DFT results

Task: estimate the r2SCAN result for orthorhombic Bi2Ba2O7 [Imma, no. 74].
Answer: mean net atomic charge of Ba from Bader analysis 1.62 e, mean net atomic charge of Bi from Bader analysis 2.59 e and mean net atomic charge of O from Bader analysis -1.20 e

Q: What does r2SCAN+U give for orthorhombic CrCuNa2F7 [Pnma, no. 62]?
A: The single-crystal elastic constant C11 is 83.9 GPa, the single-crystal elastic constant C12 is 33.3 GPa, the single-crystal elastic constant C13 is 39.6 GPa, the single-crystal elastic constant C22 is 98.7 GPa, the single-crystal elastic constant C23 is 22.3 GPa and the single-crystal elastic constant C33 is 91.2 GPa.

Q: What does r2SCAN give for orthorhombic BiSnAu6 [Pmm2, no. 25]?
A: The spectral reflectance R(λ) at 450 nm is 66 %, the spectral reflectance R(λ) at 550 nm is 67 %, the spectral reflectance R(λ) at 633 nm is 68 % and the spectral reflectance R(λ) at 650 nm is 69 %.

Q: What does r2SCAN+rVV10 give for trigonal Sn2SiSSe5 [P3m1, no. 156]?
A: The bulk modulus B is 35 GPa.

Q: What does BEEF-vdW give for a film, in (001) orientation, of NbScGe (ca. 7 Å thick, in the ordered crystal's own setting, outermost Sc sites occupied by Sb) (remark: doubtful)?
A: The mean density of states in a window of roughly ±0.2 eV centred on EF is 0.480 states/eV per atom.

Task: estimate the PBEsol + SOC result for Ir3Cu [R-3m].
Answer: resistivity ρa at room temperature 7.7 uOhm cm and electrical resistivity along the c axis at room temperature 12 uOhm cm

Task: estimate the r2SCAN result for KFeRhS3 [P21/m].
Answer: Fe–S nearest-neighbor distance 2.26 Å, Rh–S nearest-neighbor distance 2.36 Å and K–S nearest-neighbor distance 3.15 Å

Q: What does LDA give for rhombohedral Bi2PbS4 [R-3m, no. 166]?
A: The harmonic mean of the directional hole effective masses is 0.255 m_0, the Voigt–Reuss–Hill shear modulus is 31.03 GPa, the Hill-averaged Young's modulus is 77.14 GPa, the C11 is 108.1 GPa and the C12 is 31.03 GPa.